When BSe (No. 166) is calculated with rev-vdW-DF2, the lowest zone-center optical phonon frequency (negative if imaginary) is 126.6 cm^-1, the average κ_L at room temperature is 72.51 W/m-K, the 300 K lattice thermal conductivity (LTC) transverse to the c axis is 106.6 W/m-K, the c-axis lattice thermal conductivity at room temperature is 4.261 W/m-K and the isotopically pure lattice thermal conductivity κ_pure at room temperature, averaged over x, y and z is 149.4 W/m-K.
We ran PBEsol on In2Ga4AlP7 (No. 44) (-2% [100] uniaxial strain) and found that its lowest zone-center optical phonon frequency (negative if imaginary) is 49.51 cm^-1.
We ran LDA on MgCoSb (F-43m) and found that its lowest zone-center optical phonon frequency (negative if imaginary) is 196.5 cm^-1.
When Sb2S2Se (No. 166) (pressurized to 1.5 GPa) is calculated with optPBE-vdW, the lowest zone-center optical phonon frequency (negative if imaginary) is 55.89 cm^-1.
We ran PBEsol on YAgSn2S4 (No. 10) (+1% [001] uniaxial strain) and found that its lowest zone-center optical phonon frequency (negative if imaginary) is -31.86 cm^-1.
When Sn3Ge2Se10 (P-3m1) is calculated with rVV10, the lowest zone-center optical phonon frequency (negative if imaginary) is -25.45 cm^-1.
We ran PET-OMat-S (machine-learned potential) on Ti3CuAl2 (No. 156) and found that its lowest zone-center optical phonon frequency (negative if imaginary) is 69.08 cm^-1.
We ran PBEsol on ZrTaGa (No. 74) and found that its lowest zone-center optical phonon frequency (negative if imaginary) is 84.52 cm^-1, its electron-phonon mass enhancement parameter λ is 0.545 and its electron mean free path (EMFP) at room temperature is 3.111 nm.